Compound & Space group & Functional & Refractive index at long wavelengths & Electronic permittivity & Refractive index at 589 nm & Birefringence at long wavelengths & Birefringence at 589 nm & Abbe number \\
\hline
Dy₂O₂(CN₂) & P3̄m1 & r²SCAN shifted to the HSE06 gap & 1.95 & 3.81 & 1.99 & 0.324 & 0.353 & 38 \\
barium cobalt tantalum oxide (BaCoTaO₅) & C2/c & r²SCAN+U shifted to the HSE06 gap & 2.10 & 4.42 & 2.21 & 0.115 & 0.167 & 11 \\